[HSE06+D3] monoclinic Mo₄BaSb₂O₁₆ (C2/c): bulk modulus calculated with the HSE06 hybrid functional = 29 GPa, elastic shear modulus μ at the HSE06 level = 21 GPa, HSE06 Young's modulus = 51 GPa